crystal  space group  case  functional  remark  result
tetragonal Al8Fe4Hf  I4/mmm  -  r²SCAN  -  phonon free energy at 50 K 48 meV atom⁻¹; phonon free energy at 100 K 46 meV atom⁻¹; phonon free energy at 200 K 36 meV atom⁻¹; phonon free energy at 298 K 16 meV atom⁻¹; phonon free energy at 600 K -84 meV atom⁻¹; phonon free energy at 1000 K -275 meV atom⁻¹
orthorhombic CuBiSF2(100) surface  Cmcm  terminated by CuBiSF2 over CuBiSF2  r²SCAN  -  position of filled surface states above the valence band edge 0.31 eV; average surface stress (f_xx + f_yy)/2 (positive in tension) 0.2 N/m
Ca2Pt4Al3Si  P-4m2  -  r²SCAN  -  volume-normalized absorption cross section of a small nanosphere in water (400–700 nm) 24 μm²/μm³; volume-normalized absorption cross section of a small nanosphere in water (700–1350 nm) 3.7 μm²/μm³
monoclinic CaTe3O8  C2/c  point defect V_{O}, site (0.1, 0.24, 0.12), multiplicity 8, Wyckoff letter f  HSE06  From another starting structure this defect rearranged the whole cell, so a lower form exists, its energies are upper limits, and its levels may be wrong  ε(0/+2) − E_v 1.29 eV; E_c − ε(0/+2) 2.41 eV
tetragonal Sn2GaPtBa  I4mm  -  r²SCAN+SOC  -  theoretical band gap 0.0 eV
orthorhombic Au4Pt  Cmmm  -  r²SCAN  -  electronic density of states N(E_F) with SO coupling 0.37 per eV per atom
orthorhombic ZnSrC2N4  Cmcm  -  SevenNet-0 (machine-learned potential)  -  formation energy from the elements -0.5 eV/atom
tetragonal Ru4WTa5  P4/mmm  -  r²SCAN  -  total m_s (with SOC) 1.32 μB per formula unit
rhombohedral WMo2B6  R-3m  -  RPA@r²SCAN  -  formation energy from the elements -0.2 eV/atom
monoclinic Sn2GaBa  P2_1/m  -  r²SCAN  -  average Bader volume of Ba 29.5 Å^3; average Bader volume of Ga 23.4 Å^3; average Bader volume of Sn 34.4 Å^3
tetragonal NbZr4Te4  I4/m  -  r²SCAN  -  compression modulus 69 GPa
tetragonal Al2Zn2Ca  I4/mmm  -  r²SCAN  -  unscreened plasma energy ħω_pl 6.4 eV; Fermi velocity v_F (rms) 0.94 ×10⁶ m/s; spin-summed density of states at the Fermi energy 0.33 per eV per atom; electron-phonon interaction constant λ_el-ph 0.32; transport EPC parameter 0.31; median phonon energy weighted by α_tr²F(ω)/ω 21 meV
trigonal ScKS2  P-3m1  -  LC-ωPBE  -  theoretical E_g^dir 8.402 eV
tetragonal FeSrSi  P4/nmm  -  r²SCAN+rVV10  -  plasma frequency 1.35 eV; root-mean-square Fermi velocity 2.18 ×10⁵ m/s; ρ_0λ product 61.5 ×10⁻¹⁶ Ω m²; minimum plasma frequency 1.18 eV; ω_p,max 1.43 eV; ρλ product along the best axis 55.2 ×10⁻¹⁶ Ω m²
orthorhombic PdCoZnO4  Imma  at T = 600 K  r²SCAN+U  -  upper cut-off frequency enclosing 50% of the integrated spectral thermal conductivity κ(ω) for 100 nm grains 83 cm^-1; upper cut-off frequency enclosing 90% of the integrated spectral thermal conductivity κ(ω) for 100 nm grains 233 cm^-1
cubic SnU  Pm-3m  -  WC  -  magnetization M 1.5 μB per atom
monoclinic W2ThO8  C2/c  -  r²SCAN  -  compression modulus 83 GPa
tetragonal Ag2RbCs2F7  I4/mmm  -  r²SCAN  -  nearest-neighbour Ag–F distance 2.13 angstrom; nearest-neighbour Cs–F distance 3.00 angstrom; nearest-neighbour Rb–F distance 3.02 angstrom
orthorhombic GaCuLa2  Pmm2  -  PBEsol  -  lowest zone-centre optic mode frequency (negative when imaginary) 55.54 cm^-1; λ 0.734; conduction-electron mean free path at 300 K 2.272 nm
cubic Pt6Y2B  Fm-3m  -  r²SCAN  -  nearest-neighbour Pt–B distance 2.15 angstrom; nearest-neighbour Y–Pt distance 2.96 angstrom
orthorhombic Ir2CeB2  Fddd  -  r²SCAN  -  plasma frequency 3.32 eV; root-mean-square Fermi velocity 3.54 ×10⁵ m/s; ρ_0λ product 17.3 ×10⁻¹⁶ Ω m²; minimum plasma frequency 2.68 eV; ω_p,max 4.12 eV; ρλ product along the best axis 11.8 ×10⁻¹⁶ Ω m²
Sr3AlSb3  Cmce  electrons  r²SCAN + spin-orbit coupling  The undoped crystal's own electrons and holes change the coefficient by 10 μV/K or more up to 10¹⁹ per cm³ at 900 K, and the second set's often at heavier doping and lower temperature too. Those values hang on the gap, and on giving electrons and holes the same relaxation time. r2SCAN usually makes a gap too narrow. HSE06 gives these bands a gap of 0.83 eV  peak thermoelectric power factor per relaxation time at 300 K for a thermopower magnitude of 100 μV/K or more 2.7 ×10¹⁰ W/(m K² s); peak thermoelectric power factor per relaxation time at 600 K for a thermopower magnitude of 100 μV/K or more 14 ×10¹⁰ W/(m K² s)
triclinic ordered YGa1.5Al1.5B4O12  P1  -  r²SCAN  -  Al 3p PDOS per atom integrated over occupied states 0.7; Al 3p-band center vs. VBM (occupied states) -4.50 eV; B 2p PDOS per atom integrated over occupied states 1.0; B 2p-band center vs. VBM (occupied states) -4.66 eV; O 2p PDOS per atom integrated over occupied states 5.0; O 2p-band center vs. VBM (occupied states) -2.95 eV
monoclinic Ag8Sc3  C2/m  -  r²SCAN  -  bulk resistivity times mean free path along the axis where the product is largest 37.0 ×10⁻¹⁶ Ω m²
orthorhombic Li2NH  Pnma  -  r²SCAN shifted to the HSE06 gap  -  refractive index extrapolated to infinite wavelength 1.82; clamped-ion dielectric permittivity ε(∞) 3.31; refractive index at a wavelength of 589 nm 1.87; double refraction at long wavelengths 0.076; Δn at 589 nm 0.070; reciprocal dispersive power 24
Cs2SnTe2Se  C2/m  -  r²SCAN+rVV10  -  zz component of the Sn electric-field-gradient tensor in its principal axis system -12.2 ×10²¹ V/m²; Sn-site field-gradient asymmetry parameter 0.74; zz component of the Se electric-field-gradient tensor in its principal axis system -30.9 ×10²¹ V/m²; Se-site field-gradient asymmetry parameter 0.30
SrAl3Ge3  R-3  -  r²SCAN  -  mean Bader charge on strontium atoms 1.41 e; mean Bader charge on aluminum atoms 1.69 e; mean Bader charge on germanium atoms -2.16 e
orthorhombic Ni12Pd2PtFe  Pmm2  point defect V_{Ni}[0] (site 5 of 8), supercell of 32 atoms  r²SCAN  -  electronic DOS in a window of about ±0.4 eV centered on the Fermi energy 1.118 states/eV per atom; degree of spin polarisation around E_F -73.30 %; largest atomic spin magnetic moment 3.243 μ_B
Ta2RhZn  P4/mmm  -  r²SCAN  -  ρ 13.91 g/cm^3; formation energy with respect to competing phases 35 meV atom⁻¹; cohesion energy 6.06 eV/atom; Fermi-level density of states 0.50 per eV per atom
rhombohedral Y2GeTe  R-3m  -  r²SCAN+rVV10  -  Y 4d PDOS per atom integrated over occupied states 2.0; Ge 4s PDOS per atom integrated over occupied states 1.4; germanium 4s band centre (filled states only, Fermi level at zero) -7.79 eV; Ge 4p PDOS per atom integrated over occupied states 3.3; germanium 4p band centre (filled states only, Fermi level at zero) -1.34 eV; Te 5s PDOS per atom integrated over occupied states 1.7
TmNiSb(100) (F-43m) covered by NaCl(100) (Fm-3m)  -  -  r²SCAN+rVV10  -  W_sep 0.452 J m-2; minimum atom–atom distance between film and substrate 2.37 angstrom; interfacial dipole -1.44 eV
triclinic RbZn2HP2O8  P-1  at T = 300 K  r²SCAN  -  cubic anharmonic force as a percentage of the harmonic force at classical thermal displacements 15